compound, symmetry, system, theory, remark, result, measured
LaYGeSe, #160, "point defect Si(Ge), 1/7 substitution", HSE06, doubtful: it includes the strain energy of another functional's geometry, energy of substitution 0.42 eV, -
LiSn, #10, -, PET-MAD-S 1.6 (machine-learned potential), -, ΔHf -0.34 eV per atom, LiSn (ζ): formation enthalpy = -70.2 kJ/mol
Zr6NiIr5, #71, -, r2SCAN, -, ratio of absorption cross-section to particle volume for a small sphere suspended in water at wavelengths of 400 to 700 nm 16 μm²/μm³; ratio of absorption cross-section to particle volume for a small sphere suspended in water at wavelengths of 700 to 1350 nm 5.4 μm²/μm³, -
Ca5LaMg4, #123, -, r2SCAN, -, ΔHf -0.04 eV per atom, -
HfTa3C2, #194, "point defect Ta(i)^0, 48 atoms/cell", r2SCAN, -, maximum host-atom displacement Δr_max 0.402 angstrom, -
Sc3RhO, #63, -, r2SCAN, -, Sc-3d N(EF) per eV per Sc atom 0.94; Rh-4d N(EF) per eV per Rh atom 0.48; O-2p N(EF) per eV per O atom 0.038, -
C8H40N4O16P4, #14, -, r2SCAN+rVV10, -, principal EFG component Vzz at the P site -2.20 ×10²¹ V/m²; asymmetry parameter of the electric field gradient at P 0.81; principal EFG component Vzz at the N site 2.83 ×10²¹ V/m²; asymmetry parameter of the electric field gradient at N 0.94; N NQCC (absolute value) 1.40 MHz; highest pure quadrupole resonance frequency of nitrogen 1.38 MHz, -
CoPt2Cu, #65, -, r2SCAN, -, total DOS at the Fermi energy calculated with SOC 0.61 per eV per atom; binding energy per atom relative to free atoms (SOC included) 4.83 eV per atom, -